Computed values

## K4CrSe2Cl3 (R-3m), compare: mixture
PBE results
DFT-PBE energy gap E_g: 0.84 eV